DFT results

Na2AgRhF8 [Cmmm, #65]; r2SCAN; splitting between the top valence band and the next same-spin band: 0.11 eV
double perovskite Ba2MnWO6 [Fm-3m, #225], at a temperature of 600 K; r2SCAN+U; wavenumber below which vibrational modes carry 50% of the heat current: 75 cm-1; wavenumber below which vibrational modes carry 90% of the heat current: 336 cm-1
ScMg2CSb [P4/mmm]; r2SCAN; Bader volume averaged over Sc sites: 11.2 Å³; Bader volume averaged over Mg sites: 6.0 Å³; Bader volume averaged over C sites: 22.8 Å³; Bader volume averaged over Sb sites: 42.6 Å³
Sr4ZnO5 [I4/mmm]; r2SCAN (remark: without LO-TO splitting); highest Γ-point phonon frequency: 654 cm-1
beta-SeO2 [Pmc2_1, #26], electrons as charge carriers; r2SCAN + spin-orbit coupling; S (300 K, doping 1e+18 cm⁻³): -622 μV K⁻¹; S (300 K, doping 1e+19 cm⁻³): -424 μV K⁻¹; S (300 K, doping 1e+20 cm⁻³): -233 μV K⁻¹; S (300 K, doping 1e+21 cm⁻³): -82 μV K⁻¹
La3CBi [Pm-3m, #221]; r2SCAN+rVV10; heat of formation: -0.66 eV/atom
KAcCuO3 [C2/m, #12]; r2SCAN; hole effective mass along the b axis: 0.28 m_e; mh* (5° from a): 7.8 m_e
In2Al2PAs3 [P3m1]; PBEsol; frequency of the lowest Γ-point optical mode (negative values denote imaginary frequencies): 35.61 cm-1; mean κ_lat (T = 300 K): 12.42 W/m-K; basal-plane (⊥ c) lattice thermal conductivity at room temperature: 14.60 W/m-K; c-axis κ_lat at room temperature: 8.051 W/m-K; isotropic average of the lattice thermal conductivity tensor at room temperature in the absence of isotopic disorder: 12.43 W/m-K
Zn4Ga [C2/m, #12]; r2SCAN; bare conduction-electron plasma energy Ep: 9.27 eV; unscreened plasma energy (minimum over polarisation directions): 6.93 eV; lowest bulk plasmon energy: 12.49 eV; plasmonic figure of merit −ε′/ε″ at 633 nm: 0.52; solar-weighted absorptance of an optically thick sample: 21 %; luminous transmittance of a 10 nm thick film: 10 %
AgZn2InS4 [I-42m, #121], In-on-Zn antisite; r2SCAN with HSE06 band edges; (+/0) CTL above the VBM: 2.15 eV; (+/0) CTL below the CBM: 0.03 eV
amorphous Tm0.6Al0.4O1.5 on GaN; r2SCAN (remark: a learned potential made the glass); insulator density: 6.974 g/cc; insulator ε∞: 3.360
SrAg2Al2 [P4/nmm]; PBEsol; average volume per atom: 21.4 Å³ per atom
Li3GdI3Br3 [Cm, #8]; r2SCAN+U ΔSCF, scaled to measurement; estimated energy of the first Ce³⁺ 4f–5d absorption band: 3.22 eV
GaSF [P3m1, #156], at 1 gigapascals; r2SCAN+D3(BJ); electron band mass: 0.28 m_e
TaIrSe4 [Cm, #8]; r2SCAN+rVV10; monolayer thickness between outermost atomic centers: 3.51 Å; bulk interlayer spacing: 6.28 Å; minimum interatomic separation between neighbouring layers: 3.65 Å
Tl2UBr4F2 [C2/m, #12]; HSE06; computed energy gap: 3.44 eV